Calculated properties

formula; space group; system; method; remark; result; lab value
rhombohedral CrI₃(0001)/hexagonal MoTe₂(0001) stack; -; -; r2SCAN+rVV10; -; "work of separation W_sep 0.248 J/m²; shortest interfacial contact distance 3.88 Å; interface dipole Δ 0.191 eV"; -
Hf₂N₂S; Immm; absolute temperature 300 K; r²SCAN; -; "median group velocity of heat-carrying phonons along the direction of lowest thermal conductivity 2.0 km/s; median lifetime of phonons carrying heat along the worst-conducting direction 55 ps"; -
SrS₃ (strontium trisulfide); Aea2; Cl incorporated on the S sublattice, at (0.14, 0.17, 0.64) on the 8b Wyckoff position; HSE; further charges may be stable; "E(0/-) - E_VBM 0.09 eV; E_CBM - E(0/-) 1.93 eV"; -
TiCuSiAs; P4/nmm; -; r²SCAN; -; "mass per unit volume 6.11 g/cm^3; energy above the convex hull of competing phases 47 meV atom⁻¹; cohesive energy 4.54 eV atom⁻¹; total DOS at the Fermi energy 0.24 per eV per atom"; -
Cd₂La₂Sb₂N; I4/mmm; -; DFT-LDA; -; average volume per atom 24.4 Å³ per atom; -
Cu₂CrSe₄; I4̄2m; absolute temperature 600 K; r2SCAN+rVV10; -; "median group velocity of heat-carrying phonons along the direction of lowest thermal conductivity 1.1 km/s; median lifetime of phonons carrying heat along the worst-conducting direction 18 ps"; -
TiMnPtZn; I-4m2; -; HSEsol; doubtful; computed bandgap energy 0.36 eV; -
Cs₂RbOCl; Cmcm; -; r2SCAN+rVV10 shifted to the HSE06 gap; -; "computed excess of the optical onset over the energy gap 0.37 eV; direct absorption edge (α = 10 μm⁻¹) 4.06 eV; linear absorption coefficient (direct transitions, 589 nm) 0.00 per μm; ideal solar cell efficiency η (thickness L = 0.5 μm, direct absorption) 6.8 %"; -
ScZnGa₅; P4/mmm; -; r²SCAN; -; "L* value 88; a* 0.00; yellowness (b*) 3; CIELAB chroma C* 3"; -
SmTaON₂ (samarium tantalum oxynitride); Pmn2₁; -; r²SCAN; 4f moments left out; net magnetic moment μ 0.00 μB/atom; -
ScRuP; Pnma; -; r²SCAN; -; N(EF) 0.33 per eV per atom; -
CeS (cerium monosulfide); Fm3̄m; -; BEEF-vdW; -; spin moment of cerium 1.01 Bohr magnetons; ordered moment 0.57 μB (cubic, for Ce, 4.2 K)
Ga2Al4O8(O2); Pnnm; N on O's site; r2SCAN, against HSE06's band edges; -; "donor ionization energy ΔED from the conduction band edge 4.80 eV; acceptor level above the VBM 3.41 eV; depth of the defect's deepest level from the nearer band edge 2.26 eV; defect luminescence band maximum 2.04 eV; classical capture barrier 0.76 eV"; -
C₂₀H₁₈Cr; P2₁/c; -; r2SCAN+rVV10; -; "NN C–H separation 1.08 Å; nearest-neighbour C–C distance 1.39 Å; NN Cr–C separation 2.22 Å"; -
TbAg3(CN)6·3H2O; P63/mcm; -; r2SCAN+rVV10; -; "ab-plane hole mass 1.3 m_0; hole effective mass along the c axis 9.6 m_0"; -
C₂₆H₃₄Br₄Ru₂; P1̄; -; r2SCAN + spin-orbit coupling; -; "spin-orbit-induced spin splitting in the valence band 0.00 meV; spin-splitting coefficient αVB 0.00 eV Å; SOC-induced conduction-band spin splitting 0.00 meV; CB spin-splitting coefficient α 0.00 eV Å"; -
Ba₂La₃Zn₄; I4/mmm; -; r2SCAN+rVV10; -; ΔEf -0.24 eV atom⁻¹; -
Ag₂Ga₃; C2/c; -; r²SCAN; -; "real part of the dielectric function at 633 nm -24; imaginary part of the relative permittivity at 633 nm 27"; -
BaSbO(BO3); Pnma; holes; r2SCAN + spin-orbit coupling; -; "(S²σ/τ)_max at T = 300 K 28 ×10¹⁰ W/(m K² s); (S²σ/τ)_max at T = 600 K 37 ×10¹⁰ W/(m K² s); (S²σ/τ)_max at T = 900 K 39 ×10¹⁰ W/(m K² s)"; -
Pt₂NiCu₂Al₅; Cm; -; GGA-PBEsol; -; average volume per atom 14.2 Å³ per atom; -
BaLaBS₄; P2₁/m; -; r²SCAN; -; "r.m.s. amplitude of vibration of boron parallel to the a axis at 298 K 0.098 Å; √⟨u_b²⟩ of B at 298 K 0.098 Å; root-mean-square displacement of boron along the c axis at 298 K 0.098 Å; r.m.s. amplitude of vibration of sulfur parallel to the a axis at 298 K 0.107 Å; √⟨u_b²⟩ of S at 298 K 0.116 Å; root-mean-square displacement of sulfur along the c axis at 298 K 0.098 Å"; -
Ni₁₂Ga₃Sn; P4/mmm; -; r²SCAN; -; N(EF) 0.56 per eV per atom; -
Cd₄Te₃Se; P4̄3m; -; r2SCAN+rVV10; -; "E_hull 11 meV atom⁻¹; cohesive energy 2.50 eV atom⁻¹; mass per unit volume 5.74 g/cm^3; E_form (SOC) -0.552 eV atom⁻¹"; -
Ca₂Cr₂O₅; P4/mmm; fixed Ca₂Ti₂O₅ cell; HSE; -; net magnetic moment μ 0.67 μB/atom; -